DFT results

We ran r²SCAN+rVV10 on orthorhombic Cs2NaBi (Cmcm) and found that its energy above hull is 14 meV/atom, its cohesive energy is 1.82 eV/atom, its density is 4.21 g/cm³ and its formation energy with spin-orbit coupling is -0.515 eV/atom.

We ran DFT-r2SCAN on orthorhombic NaLi2AsO4 (Pmn21) and found that its energy above hull is 0.0 meV/atom, its cohesive energy is 4.33 eV/atom and its density is 3.21 g/cm³.

When monoclinic C8H12N6NiO6 (P21/c) is calculated with r²SCAN+rVV10, the energy above hull is 175 meV/atom, the cohesive energy is 4.72 eV/atom and the density is 1.80 g/cm³.

We ran r²SCAN+rVV10 on Sr2InPuS5 (Cmc21) and found that its energy above hull is 20 meV/atom, its cohesive energy is 4.76 eV/atom, its density is 5.22 g/cm³ and its formation energy with spin-orbit coupling is -1.905 eV/atom.

We ran r²SCAN+rVV10 on monoclinic KSrSbS4 (P21/m) and found that its energy above hull is 25 meV/atom, its cohesive energy is 3.77 eV/atom, its density is 3.14 g/cm³ and its formation energy with spin-orbit coupling is -1.195 eV/atom.

We ran DFT-r2SCAN on rock-salt CrN (Fm-3m) and found that its energy above hull is 0.0 meV/atom, its cohesive energy is 5.00 eV/atom and its density is 6.17 g/cm³. When it is measured, the cohesive energy is 5.15 eV per atom (rock-salt) and the density is 6.14 g/cm³ (cubic, theoretical density).

When monoclinic Rb3InTh2Te6 (C2/m) is calculated with r²SCAN+rVV10, the energy above hull is 37 meV/atom, the cohesive energy is 4.01 eV/atom, the density is 5.53 g/cm³ and the formation energy with spin-orbit coupling is -1.271 eV/atom.

We ran DFT-r2SCAN on orthorhombic LaTaRh2Sb2 (Pmn21) and found that its energy above hull is 54 meV/atom, its cohesive energy is 5.50 eV/atom, its density is 9.40 g/cm³ and its formation energy with spin-orbit coupling is -0.852 eV/atom.

When Na3Tl3ZnBr8 (R-3m) is calculated with r²SCAN+rVV10, the energy above hull is 63 meV/atom, the cohesive energy is 2.85 eV/atom, the density is 4.91 g/cm³ and the formation energy with spin-orbit coupling is -1.217 eV/atom.

We ran DFT-r2SCAN on KGa(SO4)2 (C2/m) and found that its energy above hull is 0.0 meV/atom, its cohesive energy is 4.47 eV/atom and its density is 3.12 g/cm³.

When orthorhombic KHo2CuSe4 (Cmcm) is calculated with r²SCAN+rVV10 (remark: 4f levels left out), the energy above hull is 0.0 meV/atom and the density is 6.27 g/cm³.

When C14H12O10Pb2S2 (P21/c) is calculated with r²SCAN+rVV10, the energy above hull is 176 meV/atom, the cohesive energy is 5.00 eV/atom, the density is 3.16 g/cm³ and the formation energy with spin-orbit coupling is -0.566 eV/atom.

We ran r²SCAN+rVV10 on triclinic C26H34N2O4 (P1) and found that its energy above hull is 193 meV/atom, its cohesive energy is 4.70 eV/atom and its density is 1.28 g/cm³.

When trigonal PbMgCr2O8 (P-3m1) is calculated with DFT-r2SCAN, the energy above hull is 24 meV/atom, the cohesive energy is 4.85 eV/atom, the density is 4.40 g/cm³ and the formation energy with spin-orbit coupling is -1.966 eV/atom.

We ran r²SCAN+rVV10 on monoclinic RbNaInBr3 (P21/m) and found that its energy above hull is 87 meV/atom, its cohesive energy is 2.94 eV/atom and its density is 3.38 g/cm³.

When trigonal CaTa2O6 (P-31m) is calculated with DFT-r2SCAN, the energy above hull is 46 meV/atom, the cohesive energy is 7.14 eV/atom, the density is 6.91 g/cm³ and the formation energy with spin-orbit coupling is -3.241 eV/atom.

We ran r²SCAN+rVV10 on monoclinic KHgPdCl6 (C2) and found that its energy above hull is 73 meV/atom, its cohesive energy is 2.61 eV/atom, its density is 3.71 g/cm³ and its formation energy with spin-orbit coupling is -1.057 eV/atom.

When monoclinic NaCr5S8 (Cm) is calculated with DFT-r2SCAN, the energy above hull is 13 meV/atom, the cohesive energy is 4.11 eV/atom and the density is 3.52 g/cm³.

When monoclinic Cs4Ge(P2S6)2 (C2/c) is calculated with r²SCAN+rVV10, the energy above hull is 0.0 meV/atom, the cohesive energy is 3.62 eV/atom and the density is 3.01 g/cm³. Experimentally, Cs4Ge(P2S6)2 (monoclinic) has a density of 2.969 g/cm³ (calculated from X-ray cell).

We ran DFT-r2SCAN on CaGe2F6 (C2/c) and found that its energy above hull is 62 meV/atom, its cohesive energy is 4.55 eV/atom and its density is 2.78 g/cm³.

We ran r²SCAN+U on orthorhombic RbLuFeO3 (Cmcm) and found that its energy above hull is 198 meV/atom and its density is 6.03 g/cm³.

When monoclinic C17H18O2 (P21) is calculated with r²SCAN+rVV10, the energy above hull is 165 meV/atom, the cohesive energy is 4.96 eV/atom and the density is 1.28 g/cm³.

We ran DFT-r2SCAN on rhombohedral Gd6SeO12 (R-3) and found that its energy above hull is 21 meV/atom, its cohesive energy is 6.32 eV/atom and its density is 7.70 g/cm³.

We ran r²SCAN+rVV10 on orthorhombic Ag2S (P21212) and found that its energy above hull is 29 meV/atom, its cohesive energy is 3.22 eV/atom and its density is 6.81 g/cm³. Experimentally, Ag2S (P21/c) has a cohesive energy of 3.03 eV per atom (heats of formation) and a density of 7.326 g/cm³ (298 K).